Computed values

| Formula | Space group | Case | Method | Remark | Result | experimental value |
|---|---|---|---|---|---|---|
| TlMgSbI6 | P312 | 121Sb Mössbauer spectrum | r2SCAN+rVV10 | - | δ(Sb) relative to InSb -8.51 mm/s; quadrupolar coupling constant at the Sb nucleus 0.14 mm/s; antimony electric field gradient (V_zz) -0.32 ×10²¹ V/m²; asymmetry parameter of the electric field gradient at Sb 0.00 | - |
| KCuPtS3 | C2/m | - | DFT-HSE06 | - | computed VBM–CBM gap 1.75 eV | - |
| ordered MgS0.5Se0.5 | I-42d | -3% biaxial strain in the (001) plane | DFT-HSE06 | - | computed direct band gap 4.073 eV | - |
| 1L Sb2Te3/Cd(10-10) | - | - | r2SCAN+rVV10 | - | VL shift on addition of the two-dimensional layer 0.187 eV | - |
| TaTi2SiC4 | P3m1 | -0.8% uniaxial strain along [0001] | DFT-HSE06 | - | softest optical mode frequency at q = 0 (negative if unstable) 84.48 1/cm | - |
| Ga2Al4O9 | P-3c1 | - | DFT-r2SCAN | - | E_f -2.89 eV/atom | - |
| SnS0.9Se0.1 | Pnma | random alloy | r2SCAN+rVV10 | - | mixing energy 1.7 meV/atom; alloy interaction parameter 0.038 eV per shared site; calculated density 5.19 g/cm^3; volume expansion relative to Vegard's rule 0.2 % | - |
| ZrTeO5 | C2/c | p-type carriers | r2SCAN+SOC | - | maximum power factor per unit relaxation time (PF/τ) at 300 K 6.6 ×10¹⁰ W/(m K² s); maximum power factor per unit relaxation time (PF/τ) at 600 K 17 ×10¹⁰ W/(m K² s); maximum power factor per unit relaxation time (PF/τ) at 900 K 27 ×10¹⁰ W/(m K² s) | - |
| LiVO2 | I41/amd | neutral O interstitial, 32-atom cell | DFT-r2SCAN | - | net spin magnetization integrated over the cell 0.013 μB; largest single-site spin moment (m_max) 1.501 μB | - |
| Mn2VSbO6 | P21/c | - | r2SCAN+U | - | rms displacement of Sb along the a axis at 298 K 0.054 Å; r.m.s. amplitude of vibration of antimony parallel to the b axis at 298 K 0.053 Å; u_rms of Sb along c at 298 K 0.055 Å; rms displacement of O along the a axis at 298 K 0.079 Å; r.m.s. amplitude of vibration of oxygen parallel to the b axis at 298 K 0.080 Å; u_rms of O along c at 298 K 0.082 Å | - |
| Lu2O3 | Ia-3 | no spin | DFT-r2SCAN | - | calculated density 9.51 g/cm^3; cohesive energy per atom 7.30 eV/atom | Lu2O3 (Ia-3): density = 9.41 g/cm³ |
| CuAl2AsS2 | I-4m2 | - | DFT-PBEsol | - | θ_D from elastic constants 388.0 K | - |
| TlCaMnBr5 | C2/c | - | r2SCAN+U+rVV10 | - | manganese electric field gradient (V_zz) -1.75 ×10²¹ V/m²; asymmetry parameter of the electric field gradient at Mn 0.58; modulus of the manganese nuclear quadrupole coupling e²Qq/h 14.0 MHz; position of the highest-frequency peak in the manganese NQR spectrum 3.97 MHz | - |
| SrCu2Al3 | P6/mmm | - | DFT-PBEsol | - | volume per atom 17.6 Å3/atom | - |
| HfPtSi | F-43m | - | rSCAN | doubtful: it includes the strain energy of another functional's geometry | E_f -1.11 eV/atom | - |
| Sr2GaAlSe5 | Cmc2_1 | Si substituting for Al | DFT-HSE06 | - | (+/0) level relative to the valence band maximum 1.23 eV; (+/0) level's depth below the conduction band minimum 1.03 eV; (0/-) level relative to the valence band maximum 1.42 eV; (0/-) level's depth below the conduction band minimum 0.85 eV | - |
| BiCuS | P1 | at 300 K | DFT-r2SCAN | - | median group velocity v_g of the heat carriers in the direction of maximum thermal conductivity 1.2 km s⁻¹; median phonon scattering time for heat-carrying modes in the direction of best heat conduction 3.1 ps | - |
| Sc2OsSi2 | P4/mbm | - | DFT-r2SCAN | - | E_f -0.86 eV/atom | - |
| ZrOsSn | P-62m | - | DFT-PBEsol | - | density of electronic states g(E) within roughly 0.2 eV on either side of the Fermi level 0.440 states/eV per atom; VRH shear modulus G 65.39 GPa; Young's modulus (Voigt–Reuss–Hill average) 173.3 GPa; elastic stiffness constant C11 292.4 GPa; elastic stiffness constant C12 127.9 GPa; elastic stiffness constant C13 133.3 GPa | - |
| SrYCuTe3 | Pnma | - | r2SCAN+rVV10 | - | energy above the hull (EAH) 0.0 meV/atom; cohesive energy per atom 4.41 eV/atom; calculated density 5.86 g/cm^3; DFT+SOC formation energy -1.409 eV/atom | - |
| rhombohedral CsGeCl3 | R3m | (11-20) surface, ending in Cl over CsGeCl | r2SCAN+rVV10 | - | mean in-plane tensile surface stress 0.1 N/m | - |
| B2 EuCd | - | - | DFT-r2SCAN | - | elastic stiffness constant C11 50.5 GPa; elastic stiffness constant C12 26.1 GPa; elastic stiffness constant C44 30.8 GPa | - |
| Sc4C3 | I-43d | - | DFT-r2SCAN | - | hole polaron binding energy (Fröhlich model) 17 meV; electron polaron binding energy (Fröhlich model) 22 meV | - |
| Li4P2S6 | P-3m1 | p-type carriers | HSE06+SOC | - | Seebeck coefficient at 300 K and a carrier concentration of 1e+18 cm⁻³ 525 μV/K; Seebeck coefficient at 300 K and a carrier concentration of 1e+19 cm⁻³ 328 μV/K; Seebeck coefficient at 300 K and a carrier concentration of 1e+20 cm⁻³ 149 μV/K; Seebeck coefficient at 300 K and a carrier concentration of 1e+21 cm⁻³ 38 μV/K | - |